{"compound": "BaCu2S2(001) [Pnma] with a Hf(10-11) [P6_3/mmc] overlayer", "method": "r²SCAN+rVV10", "minimum atom–atom distance between film and substrate [Å]": 2.41, "interface dipole [eV]": -0.55}
{"compound": "TbCuPb", "space_group": "P6_3mc", "system": "electrons", "method": "r²SCAN + spin-orbit coupling", "remark": "The undoped crystal's own electrons and holes change the coefficient by 10 μV/K or more up to 10²¹ per cm³ at 300 K, up to 10²¹ at 600 K and up to 10²¹ at 900 K, and the second set's often at heavier doping and lower temperature too. Those values hang on the overlap, and on giving electrons and holes the same relaxation time. r2SCAN can close a real gap. In the DFT code and without spin-orbit coupling, HSE06 gives these bands no gap", "maximum S²σ/τ at 300 K [×10¹⁰ W/(m K² s)]": 2.3, "maximum S²σ/τ at 600 K [×10¹⁰ W/(m K² s)]": 8.9, "maximum S²σ/τ at 900 K [×10¹⁰ W/(m K² s)]": 17}
{"compound": "MgB9N(0001) [R-3m] with a MgAl2O4(111) [Fd-3m] overlayer", "method": "r²SCAN+rVV10", "work of separation W_sep [J/m^2]": 3.13, "minimum atom–atom distance between film and substrate [Å]": 1.61, "interface dipole [eV]": -3.60}
{"compound": "RhSnS(100)", "space_group": "P2_1/c", "system": "top layer S, then Rh, from the bulk band edges", "method": "HSE06", "surface ionization potential (IP) [eV]": 5.42}